{"compound": "orthorhombic Rb2CoAuO4", "space_group": "Amm2", "method": "r2SCAN+U", "average volume of rubidium atoms by Bader partitioning [Å^3]": 27.1, "average volume of cobalt atoms by Bader partitioning [Å^3]": 14.0, "average volume of gold atoms by Bader partitioning [Å^3]": 23.5, "average volume of oxygen atoms by Bader partitioning [Å^3]": 16.4}
{"compound": "tetragonal Ti3Mo2In", "space_group": "P4/mmm", "method": "r2SCAN", "average volume of titanium atoms by Bader partitioning [Å^3]": 11.2, "average volume of molybdenum atoms by Bader partitioning [Å^3]": 21.9, "average volume of indium atoms by Bader partitioning [Å^3]": 24.2}
{"compound": "orthorhombic La2GaAl", "space_group": "Amm2", "method": "r2SCAN", "average volume of lanthanum atoms by Bader partitioning [Å^3]": 27.7, "average volume of gallium atoms by Bader partitioning [Å^3]": 32.9, "average volume of aluminum atoms by Bader partitioning [Å^3]": 27.0}
{"compound": "cubic TiNbMoMn", "space_group": "F-43m", "method": "r2SCAN", "average volume of titanium atoms by Bader partitioning [Å^3]": 10.6, "average volume of niobium atoms by Bader partitioning [Å^3]": 16.2, "average volume of molybdenum atoms by Bader partitioning [Å^3]": 20.4, "average volume of manganese atoms by Bader partitioning [Å^3]": 15.4}
{"compound": "Hf3O", "space_group": "P6322", "method": "r2SCAN", "average volume of hafnium atoms by Bader partitioning [Å^3]": 19.6, "average volume of oxygen atoms by Bader partitioning [Å^3]": 9.8}
{"compound": "monoclinic K2SrPbCl6", "space_group": "P21/c", "method": "r2SCAN+rVV10", "average volume of potassium atoms by Bader partitioning [Å^3]": 21.8, "average volume of strontium atoms by Bader partitioning [Å^3]": 18.5, "average volume of lead atoms by Bader partitioning [Å^3]": 23.9, "average volume of chlorine atoms by Bader partitioning [Å^3]": 36.8}
{"compound": "monoclinic RbPb2UBr8", "space_group": "P2/m", "method": "r2SCAN+U", "average volume of rubidium atoms by Bader partitioning [Å^3]": 28.4, "average volume of lead atoms by Bader partitioning [Å^3]": 26.8, "average volume of uranium atoms by Bader partitioning [Å^3]": 23.2, "average volume of bromine atoms by Bader partitioning [Å^3]": 43.4}
{"compound": "tetragonal BaPd4Bi2", "space_group": "I4/mcm", "method": "r2SCAN", "average volume of barium atoms by Bader partitioning [Å^3]": 27.0, "average volume of palladium atoms by Bader partitioning [Å^3]": 19.7, "average volume of bismuth atoms by Bader partitioning [Å^3]": 25.6}